Calculated properties

KIrP (space group Cmce) | r2SCAN+rVV10 | unit-cell volume (Z = 8): 592.1 Å³
SrAg3Al2 (space group P6/mmm) | r²SCAN | cell volume V (6 atoms): 123.9 Å³
Cs2Zr7Ta2C6Bi4 (space group P-1) | r²SCAN | conventional cell volume: 468.5 Å³ | number of formula units Z: 1
WFe3Ni4 (space group I4/mmm) | MACE-MPA-0 (machine-learned potential) | unit cell volume (16 atoms): 186.6 Å³
Pb4SnSe5 (space group R-3m) | GFN1-xTB (tight binding) | cell volume V (hexagonal axes): 755.9 Å³ | number of formula units Z: 3
α-Ta2C (space group P-3m1) | r²SCAN | unit cell volume (3 atoms): 41.41 Å³ | volume per atom: 13.80 Å³
Ca2Ir2Ge (space group Immm) | r2SCAN+rVV10 | volume of the conventional unit cell (Z = 2): 201.6 Å³
karelianite (V2O3) | r2SCAN+D3(BJ)-ATM | unit cell volume (hexagonal axes): 298.2 Å³ | number of atoms in the cell: 30
Pd7AlGe2 (space group I4/mmm) | PET-OMat-S (machine-learned potential) | cell volume V (Z = 2): 320.7 Å³ | volume per atom: 16.04 Å³
Sr3Sc2O5Cl2 (space group I4/mmm) | r2SCAN+rVV10 | unit cell volume (24 atoms): 393.6 Å³
As2Te (space group P-3m1) | r2SCAN+rVV10 | cell volume: 224.5 Å³ | number of formula units Z: 3
Rb2Cs2Zn4AsP3 (space group Cm) | r²SCAN | volume of the conventional unit cell: 666.9 Å³ | number of atoms in the cell: 24 | volume per atom: 27.79 Å³
C16H22S8 (space group P-1) | rVV10 | cell volume (46 atoms): 537.6 Å³
BaSr2CaSb2O (space group I4mm) | GGA-PBEsol | unit-cell volume (14 atoms): 422.2 Å³ | volume per atom: 30.16 Å³
Hf3ZrO8 (space group I-42m) | M06-SX | cell volume: 265.9 Å³ | number of formula units Z: 2
Cu4InGaAl2S8 (space group Amm2) | HSE | conventional cell volume: 618.3 Å³ | number of formula units Z: 2